First-principles data

[r2SCAN+rVV10] P6_3/mmc Ti3Al(0001)/P6_3/mmc CrSb(0001) junction: work of separation per unit area = 3.13 J/m², minimum interfacial distance = 2.40 Å, work function difference (Ti3Al minus CrSb) = 1.00 eV
[r2SCAN+rVV10] Pm-3m KMgF3(110)/P-4m2 AlGaAs2(100) [zincblende (110)] junction, coincidence cell 2: work of separation per unit area = 1.17 J/m², minimum interfacial distance = 1.84 Å, interface dipole (ID) = -1.98 eV
[r2SCAN+rVV10] Fm-3m Pt(110)/Pnma BiCuS2(100) junction, coincidence cell 3 (remark: this method failed a lab check: work of separation): work of separation per unit area = 2.33 J/m²
[r2SCAN+rVV10] I4/mmm TiH2(112)/F-43m SiGe(110) junction (remark: this method failed a lab check: work of separation): work of separation per unit area = 1.77 J/m²
[r2SCAN+rVV10] Fm-3m CdO(100) on Pbam Ca2SnO4(101): work of separation per unit area = 1.03 J/m², minimum interfacial distance = 2.24 Å, interface dipole (ID) = 0.184 eV
[r2SCAN+rVV10] P4/mmm TiAlN2(001) [rock salt (100)]/Fm-3m HfB12(110) junction: work of separation per unit area = 3.25 J/m², minimum interfacial distance = 2.18 Å, work function difference (TiAlN2 minus HfB12) = -2.74 eV
[r2SCAN+rVV10] P4/mmm FePd(101)/P6_3/mmc Mg(0001) junction: work of separation per unit area = 2.52 J/m², minimum interfacial distance = 2.49 Å, work function difference (FePd minus Mg) = 0.761 eV
[r2SCAN+rVV10] R-3m KLaS2(10-14)/P6_3/mmc WSe2(0001) junction, coincidence cell 2: work of separation per unit area = 0.339 J/m², minimum interfacial distance = 3.44 Å, interface dipole (ID) = -0.0896 eV
[r2SCAN+rVV10] RhSi(001) (FeSi type) covered by Sn(100): interface separation energy = 1.68 J/m², work of adhesion Wad (at most 2γ_metal) = 1.19 J/m², θc = 0 °, equilibrium interfacial distance d0 = 2.11 Å
[r2SCAN+rVV10] I-42m Cu2CdSnTe4(001)/P4_2/mnm GeO2(100) junction: work of separation per unit area = 0.431 J/m², minimum interfacial distance = 2.14 Å, interface dipole (ID) = -0.893 eV
[r2SCAN+rVV10] P6_3/mmc Ti2AlN(0001)/Pnma SrNbO3(010) junction, coincidence cell 3: work of separation per unit area = 2.86 J/m², minimum interfacial distance = 1.97 Å, work function difference (Ti2AlN minus SrNbO3) = 2.79 eV
[r2SCAN+rVV10] Fm-3m Ag(100)/R-3m Ba3Nb2O8(01-15) junction, coincidence cell 4 (remark: this method failed a lab check: work of separation): work of separation per unit area = 0.731 J/m²
[r2SCAN+rVV10] I4/mmm MoSi2(110) on P63mc ZnS(0001)A [4H polytype] (remark: this method failed a lab check: work of separation): work of separation per unit area = 1.28 J/m²
[r2SCAN+rVV10] R-3m CdCN2(01-12)/Pm-3m SrTiO3(100) junction: work of separation per unit area = 1.08 J/m², minimum interfacial distance = 2.21 Å, interface dipole (ID) = -0.49 eV
[r2SCAN+rVV10] Fm-3m NiSi2(110)/F-43m ZnS(110) junction (remark: this method failed a lab check: work of separation): work of separation per unit area = 0.838 J/m²
[r2SCAN+rVV10] TiN(001) on OsB2(110) (ruthenium diboride structure) (remark: this method failed its lab check): interface separation energy = 2.13 J/m², work of adhesion Wad (at most 2γ_metal) = 2.13 J/m², θc = 79 °